DFT results

* AlCu₄In (C2/m): PBEsol unit-cell volume 160.7 Å³, number of formula units Z 2, volume per atom 13.39 Å³
* cadmium silicon phosphide (CdSiP₂) (I4̄2d): r2SCAN unit cell volume 339.4 Å³, number of formula units Z 4, volume per atom 21.21 Å³
* Hf₃Pd₂Sn₃ (P6̄2m): r2SCAN volume of the unit cell (8 atoms) 162.0 Å³
* Lu5In3 (P63/mcm): PBE0 volume of the unit cell (16 atoms) 438.2 Å³, volume per atom 27.39 Å³
* Al3GaAs3Sb (Cm): PBEsol conventional cell volume 778.7 Å³, number of atoms in the cell 32
* Zr3CoIn (C2/m): r2SCAN unit-cell volume (20 atoms) 408.6 Å³
* LuTl₆Y (P4/mmm): PBEsol conventional cell volume (Z = 1) 200.6 Å³
* Ba₃In₁₄Mg₂₀ (Pm3̄m): r2SCAN volume of the unit cell 930.2 Å³, number of formula units Z 1, volume per atom 25.14 Å³
* Co3Ni3Sn2 (R3m): BEEF-vdW unit cell volume (hexagonal axes) 319.9 Å³, number of formula units Z 3
* ClCsLi₂Se (I4mm): LAK cell volume V (Z = 2) 259.6 Å³
* AlPt₄Sc₃ (P6₃/mmc): PBE unit cell volume 309.6 Å³, number of formula units Z 2, volume per atom 19.35 Å³
* zinc aluminate (ZnAl₂O₄) (Cmcm): r2SCAN volume of the unit cell (28 atoms) 241.9 Å³
* orthorhombic bismuth metasilicate (Cmc2₁): PET-OMAD-S+D3(BJ) (machine-learned potential) conventional cell volume (32 atoms) 429.9 Å³, volume per atom 13.44 Å³
* Co₁₂MoTaTi₂ (Fmm2): EAM (force field) unit cell volume 793.5 Å³, number of formula units Z 4
* chalcopyrite In₀.₅Al₀.₅As: r2SCAN unit cell volume (16 atoms) 407.0 Å³
* GeHfO₆Si (P2): PBEsol unit cell volume 162.1 Å³, number of formula units Z 1, volume per atom 18.01 Å³
* Ca₃O₈Ta₂ (I4₁/a): r2SCAN unit cell volume 1367 Å³, number of atoms in the cell 104, volume per atom 13.14 Å³
* Sc4GeTe7 (P-3m1): rev-vdW-DF2 volume of the unit cell 350.2 Å³, number of formula units Z 1
* Bi₂CdS₄ (C2/m): r2SCAN unit-cell volume 704.1 Å³, number of atoms in the cell 28
* As₂CoCr₂O₁₀ (P2₁/c): PBE+U cell volume 372.9 Å³, number of atoms in the cell 30
* Co₄Hf₄Si₇ (I4/mmm): r2SCAN volume of the conventional unit cell 815.1 Å³, number of formula units Z 4
* LiAuBr2 (R-3m): r2SCAN+D4 volume of the conventional unit cell (hexagonal axes, 12 atoms) 307.8 Å³
* AgCo₂ (P3̄m1): r2SCAN cell volume 39.25 Å³, number of formula units Z 1
* CdCl₄Mg (R3̄m): optB86b-vdW cell volume V (hexagonal axes) 425.2 Å³, number of formula units Z 3, volume per atom 23.62 Å³